Formula & Space group & Theory & Remark & Result \\
\hline
zinc-blende aluminium nitride & - & PET-MAD-S 1.6 (machine-learned potential) & - & unit cell volume (8 atoms) 83.48 Å³ \\
magnesium zinc oxide Mg5ZnO6 & P-3m1 & rigid-ion Morse (force field) & - & unit cell volume (12 atoms) 113.4 Å³ \\
Cl6 F1 H2 La3 & Cm & BLYP+D3 & - & unit cell volume (Z = 2) 556.3 Å³; volume per atom 23.18 Å³ \\
barium yttrium silver telluride BaYAgTe3 & Cmcm & hybrid DFT (HSE06) & - & unit cell volume (24 atoms) 782.2 Å³; volume per atom 32.59 Å³ \\
TiMo2Cr2 & Cmcm & DFT (r2SCAN) & - & unit cell volume 283.0 Å³; number of formula units Z 4; volume per atom 14.15 Å³ \\
RuNiAl2 intermetallic & P4/mmm & DFT (r2SCAN) & - & unit cell volume 49.97 Å³; number of formula units Z 1; volume per atom 12.49 Å³ \\
C2 Si1 Ti1 & P3m1 & SevenNet-0 (machine-learned potential) & - & unit cell volume (Z = 3) 140.2 Å³; volume per atom 11.68 Å³ \\
S5 Te3 Ti1 V3 & P3m1 & r2SCAN+D3(BJ) & - & unit cell volume 248.7 Å³; number of formula units Z 1 \\
In3 Ni3 Rh3 Sc1 Y2 & Imm2 & DFT (r2SCAN) & - & unit cell volume 408.2 Å³; number of formula units Z 2; volume per atom 17.01 Å³ \\
hafnium nickel gallium antimonide Hf2Ni2GaSb & I-42d & SevenNet-l3i5 (machine-learned potential) & - & unit cell volume 439.4 Å³; number of formula units Z 4; volume per atom 18.31 Å³ \\
V2CrMn intermetallic & P4/mmm & DFT (PBEsol) & - & unit cell volume (4 atoms) 46.62 Å³ \\
lithium yttrium tungsten oxide LiY11W12O48 & Cm & r2SCAN+U & - & unit cell volume 1852 Å³; number of formula units Z 2 \\
strontium calcium palladium phosphide SrCaPd4P4 & Cmmm & DFT (PBEsol) & - & unit cell volume 334.9 Å³; number of formula units Z 2 \\
BeGeAs2 & I-42d & hybrid DFT (HSE06) & - & unit cell volume 315.5 Å³; number of atoms in the cell 16; volume per atom 19.72 Å³ \\
zirconium tantalum tungsten nitride ZrTaWN3 & P3m1 & DFT (r2SCAN) & - & unit cell volume 65.51 Å³; number of formula units Z 1 \\
Mg5OSe4 & Immm & DFT (r2SCAN) & - & unit cell volume 364.2 Å³; number of atoms in the cell 20; volume per atom 18.21 Å³ \\
Nb4Mo3Ir2 intermetallic & P-3m1 & r2SCAN+rVV10 & - & unit cell volume (9 atoms) 145.5 Å³ \\
cesium rubidium tin iodide Cs2RbSn3I9 & P-3m1 & DFT (r2SCAN) & - & unit cell volume 720.9 Å³; number of atoms in the cell 15 \\
S1 Se1 Sn1 & I212121 & DFT (PBEsol) & - & unit cell volume (Z = 4) 348.5 Å³ \\
Zr4InAl intermetallic & P-6m2 & MACE-MPA-0 (machine-learned potential) & - & unit cell volume (6 atoms) 128.5 Å³ \\
InAgCu2Sn8 & I4/mmm & DFT (PBEsol) & - & unit cell volume 588.1 Å³; number of atoms in the cell 24 \\
Cs5Sc2Te4 & P-3m1 & r2SCAN+rVV10 & - & unit cell volume (Z = 1) 528.5 Å³ \\
Cs2SnBrI3 & Immm & PET-OMat-S (machine-learned potential) & - & unit cell volume (14 atoms) 724.8 Å³ \\
RbYIn2I6 & R3 & PET-MAD-S 1.6 (machine-learned potential) & - & unit cell volume (hexagonal axes) 1437 Å³; number of atoms in the cell 30; volume per atom 47.88 Å³ \\
MnSO4 & Cmcm & SCAN & - & unit cell volume (24 atoms) 286.6 Å³ \\
Y2AlSi2 & Immm & DFT (PBEsol) & - & unit cell volume (Z = 2) 198.5 Å³ \\
AlTa4W5 & P4/mmm & DFT (PBEsol) & - & unit cell volume 162.9 Å³; number of formula units Z 1; volume per atom 16.29 Å³ \\
Ta2CoAl3 intermetallic & R-3m & BEEF-vdW & - & unit cell volume (hexagonal axes, Z = 3) 266.4 Å³ \\
rhombohedral cadmium metastannate & - & MACE-MPA-0 (machine-learned potential) & - & unit cell volume (hexagonal axes) 405.8 Å³; number of atoms in the cell 30 \\
yttrium tungsten phosphide YWP3 & Cmcm & DFT (PBEsol) & - & unit cell volume (20 atoms) 546.8 Å³; volume per atom 27.34 Å³ \\
Au4 F1 N1 & P-43m & DFT (PBEsol) & doubtful & unit cell volume (6 atoms) 111.3 Å³ \\
Ba1 F1 P1 Zn1 & P4/nmm & vdW-DF2 & - & unit cell volume 178.0 Å³; number of atoms in the cell 8 \\